Simulation summary

With DFT-r2SCAN, we obtain for cubic YbNi$_{4}$Cd (space group F$\bar{4}$3m) an E$_{hull}$ of 0.0 meV/atom, an E$_{coh}$ of 3.85 eV atom⁻¹, a Fermi-level density of states of 1.38 per eV per atom, an unrenormalised electronic heat capacity coefficient of 19.56 mJ/(mol K²) and a D$_{calc}$ of 10.35 g/cm³.
Calculations on rhombohedral Mn$_{2}$FeCo (space group R3m) with PBEsol+DMFT yield an electronic specific heat coefficient C$_{el}$/T of 24.776 mJ/(mol K²).
With DFT-r2SCAN, we obtain for orthorhombic Nb$_{3}$Ru$_{4}$Sn (space group Pmma) an E$_{hull}$ of 81 meV/atom, an E$_{coh}$ of 6.22 eV atom⁻¹, a Fermi-level density of states of 0.84 per eV per atom, an unrenormalised electronic heat capacity coefficient of 15.84 mJ/(mol K²), a D$_{calc}$ of 10.45 g/cm³ and a DFT+SOC formation energy of -0.256 eV atom⁻¹.
With DFT-r2SCAN, we obtain for Mn3Pt4Cu (space group Pmmm) an E$_{hull}$ of 0.0 meV/atom, an E$_{coh}$ of 5.17 eV atom⁻¹, a Fermi-level density of states of 0.23 per eV per atom, an unrenormalised electronic heat capacity coefficient of 4.40 mJ/(mol K²), a D$_{calc}$ of 14.54 g/cm³ and a DFT+SOC formation energy of -0.612 eV atom⁻¹.